Calculated properties

Formula & Space group & Case & Functional & Remark & Result \\
\hline
NaSnN & P6$_3$mc & - & DD-r2SCANH with spin-orbit coupling & - & theoretical energy gap 2.02 eV \\
PtRhCu2 & I-4m2 & - & PBE & - & theoretical energy gap 0.00 eV \\
PaRu & Cmcm & - & PBEsol, at 300 K with vibrations & - & mean atomic volume at T = 300 K from the PBEsol functional with lattice vibrations 20.12 Å³ per atom \\
In2PSb & P-4m2 & - & PET-OMAD-S (machine-learned potential) & - & elastic constant C$_{44}$ 29.07 GPa; Voigt-Reuss-Hill Poisson ratio ν$_{VRH}$ 0.305; Vickers hardness predicted by an empirical model 3.469 GPa; longitudinal sound velocity v$_l$ (polycrystalline) 3.913 km s⁻¹; isotropic aggregate V$_S$ 2.074 km s⁻¹; Debye temperature Θ$_D$ from the average sound velocity 222.8 K \\
rutile CrO$_2$ & P4$_2$/mnm & element: Li & r2SCAN+U & - & theoretical electronic band gap with the voids filled by Li atoms 2.51 eV \\
Ca$_{12}$Ni$_2$Sn$_3$ & I4/mmm & - & r2SCAN & - & mass per unit volume 3.08 g/cm³; signed distance to the hull of all other phases (positive above) 52 meV per atom; E$_{coh}$ 2.97 eV per atom; density of states at the Fermi energy 0.30 per eV per atom \\
CsTl$_4$F$_5$ & I$\bar{4}$ & - & PBE & - & mass per unit volume 6.77 g/cm³; signed distance to the hull of all other phases (positive above) 14 meV per atom; E$_{coh}$ 3.35 eV per atom \\
ordered Cd$_{0.75}$Hg$_{0.25}$Te & P$\bar{4}$3m & - & PBEsol & doubtful: the gap is so narrow that the bands may be inverted & hole effective mass m$_h$* harmonically averaged over directions 0.063 mₑ \\